tetragonal Ca₂LaSbN [P4/mmm, no. 123]
functional: DFT-r2SCAN
electron occupation of the 5d subshell per lanthanum atom: 2.2
centroid of the occupied La 5d PDOS (E_F = 0): -2.96 eV
electron occupation of the 4f subshell per lanthanum atom: 0.2
centroid of the occupied La 4f PDOS (E_F = 0): -2.66 eV
electron occupation of the 5s subshell per antimony atom: 1.6
centroid of the occupied Sb 5s PDOS (E_F = 0): -10.11 eV

tetragonal Ti₄GaSi₇ [I-4m2, no. 119]
functional: DFT-r2SCAN
density of states at the Fermi energy: 0.26 per eV per atom

defect chalcopyrite HgIn₂Se₄, hole-type charge carriers
functional: r2SCAN with spin–orbit coupling
remark: The undoped crystal's own electrons and holes change the coefficient by 10 μV/K or more up to 10¹⁸ per cm³ at 900 K, and the second set's often at heavier doping and lower temperature too. Those values hang on the gap, and on giving electrons and holes the same relaxation time. r2SCAN usually makes a gap too narrow. HSE06 gives these bands a gap of 1.33 eV
Seebeck coefficient S at T = 600 K and doping concentration 1e+18 cm⁻³: 611 μV/K
Seebeck coefficient S at T = 600 K and doping concentration 1e+19 cm⁻³: 416 μV/K
Seebeck coefficient S at T = 600 K and doping concentration 1e+20 cm⁻³: 240 μV/K
Seebeck coefficient S at T = 600 K and doping concentration 1e+21 cm⁻³: 105 μV/K

rhombohedral BaNiCu₂ [R-3m, no. 166], palladium dopant on a copper site, 1-in-16 replacement
functional: vdW-DF2
DOS within ~0.4 eV of E_F: 0.623 states/eV per atom

interface between RuSb and ZnO(000-1)
functional: DFT-r2SCAN
interface energy per unit area: 1.08 J/m²

rhombohedral Ba₂PdAgAl₆ [R-3m, no. 166]
functional: DFT-r2SCAN
mean Bader effective charge Q_B of Ba: 1.19 e
mean Bader effective charge Q_B of Pd: -3.62 e
mean Bader effective charge Q_B of Ag: -1.57 e
mean Bader effective charge Q_B of Al: 0.47 e

tetragonal Ba₂IrCuN [P4/mmm, no. 123], 193Ir nuclear gamma resonance (NGR) spectrum
functional: r2SCAN+rVV10
Ir isomer shift relative to Ir metal: 1.80 mm/s

monoclinic CsNaAgAs [P2₁/m, no. 11]
functional: r2SCAN+rVV10
effective hole mass parallel to a: 1.1 mₑ
m*_h,b: 2.2 mₑ
hole effective mass perpendicular to the ab plane: 11 mₑ

MgBeSiC2 [P3m1]
functional: diffusion Monte Carlo on cohesion (with LDA's fixed nodes, against r2SCAN)
DMC correction to E_coh: -0.13 eV per atom

CaGeO3 [R-3]
functional: DFT-r2SCAN
ρ: 4.61 g cm⁻³
energy above the convex hull of competing phases: 83 meV per atom
cohesive energy of the solid: 5.35 eV per atom
observed: CaGeO3 (perovskite, Pnma): density 5.17 g/cm³

monoclinic Fe₂P₂O₇ [C2/m, no. 12]
functional: PBEsol+U
highest spin moment of any atom: 3.842 μ_B

orthorhombic HfZr₂Rh [Cmcm, no. 63]
functional: DFT-r2SCAN
ρλ along the worst axis: 16.7 ×10⁻¹⁶ Ω m²

monoclinic C₁₄H₂₀Cl₂N₂Na₂O₇S₂ [C2, no. 5]
functional: DFT-r2SCAN
remark: signs depend on the cell's orientation
d22 coefficient for second-harmonic generation: -0.50 pm/V
d23 coefficient for second-harmonic generation: 0.46 pm/V
d16 coefficient for second-harmonic generation: 0.02 pm/V
d14 coefficient for second-harmonic generation: 0.01 pm/V

triclinic Ca₄ZrTi₃Si₄O₂₀ [P-1, no. 2]
functional: DFT-r2SCAN
effective mass of electrons: 2.20 mₑ

ZnTe
functional: DD-RSH-CAM
calculated bandgap energy: 2.60 eV
observed: band gap 2.25 eV (cubic, 300 K)

tetragonal Ca₃CuN₂O [P4/mmm, no. 123], uniaxial ε_[001] = +3%, ε_⊥ = 0
functional: DFT-HSE06
DOS within ~0.2 eV of E_F: 0.385 states/eV per atom
strain energy: 8.807 meV per atom
σ (uniaxial, tension positive): 5.917 GPa

orthorhombic PrSi₂P₆ [Cmc2₁, no. 36]
functional: DFT-r2SCAN
remark: 4f levels left out
calculated bandgap energy: 1.06 eV

cubic CaCu₆O₈ [Fm-3m, no. 225], (111) surface plane
functional: DFT-r2SCAN
γ_surf: 0.67 J/m²

ZnAl₂O₄(111)/hexagonal GaN(11-20)
functional: r2SCAN+rVV10
minimum distance across the interface d_min: 1.78 angstrom

cubic Sc₃ZnC [Pm-3m, no. 221]
functional: DFT-r2SCAN
incompressibility: 100 GPa

triclinic Cs₂Li₂GeO₄ [P-1, no. 2], mobile electrons
functional: r2SCAN with spin–orbit coupling
Seebeck coefficient S at T = 300 K and doping concentration 1e+18 cm⁻³: -385 μV/K
Seebeck coefficient S at T = 300 K and doping concentration 1e+19 cm⁻³: -196 μV/K
Seebeck coefficient S at T = 300 K and doping concentration 1e+20 cm⁻³: -60 μV/K

monoclinic SrV(PO₄)₂ [C2/m, no. 12]
functional: r2SCAN+U and HSE06
strongest IR peak position: 919 cm-1
maximum IR mode intensity: 3704 km/mol
total infrared absorption intensity: 14045 km/mol
highest polar LO phonon frequency: 1197 cm-1

tetragonal MnCo₈ [I4/mmm, no. 139]
functional: DFT-r2SCAN
ρ: 8.71 g cm⁻³
energy above the convex hull of competing phases: 44 meV per atom
cohesive energy of the solid: 4.57 eV per atom
D(E_F): 0.59 per eV per atom

rhombohedral Hf₂CN [R-3m, no. 166]
functional: DFT-r2SCAN
remark: without LO-TO splitting
highest optical phonon frequency at Γ: 660 cm-1

monoclinic ZrTi₃Se₁₂ [Cm, no. 8], uniaxial ε_[100] = +1%, ε_⊥ = 0
functional: HSE06+D3
calculated bandgap energy: 0.78 eV

Cs3IrCl7 [P4/mbm], 193Ir Mössbauer spectrum
functional: r2SCAN+rVV10
Ir isomer shift relative to Ir metal: -1.06 mm/s

triclinic Na₂AsPS₄ [P1, no. 1]
functional: DFT-PBEsol
highest Γ-point phonon frequency of the simulation cell: 499.9 cm-1
ΔH_mix relative to NaAsS₂ (Cc) and NaPS₂ (Cc): -0.477 meV per atom
arithmetic mean of the Voigt and Reuss shear moduli: 8.84 GPa
isotropic Young's modulus in the Voigt–Reuss–Hill (VRH) scheme: 22.95 GPa
Poisson's ratio (Voigt–Reuss–Hill average): 0.297
polycrystalline longitudinal sound velocity: 3.454 km s⁻¹

triclinic Cd(C₂H₆OS)₂(SCN)₂ [P-1, no. 2]
functional: r2SCAN and r2SCAN+rVV10
highest polar LO phonon frequency: 3153 cm-1

Th2Pt4BeSi3 [P-4m2]
functional: DFT-r2SCAN
optical reflectivity R at 450 nm: 43 %
optical reflectivity R at 550 nm: 43 %
optical reflectivity R at 633 nm: 45 %
optical reflectivity R at 650 nm: 47 %

cubic Ti₃Zn₃N [Fd-3m, no. 227], Ti_Zn + Zn_Ti antisite pair, charge: 0
functional: DFT-r2SCAN
formation energy of a close antisite pair: 3.15 eV

InNb3O9 [P21]
functional: DFT-r2SCAN
magnetic moment: 0.00 μB per atom

monoclinic Cd₃ZnSe₃Te [Pm, no. 6]
functional: DFT-r2SCAN
effective mass of electrons: 0.10 mₑ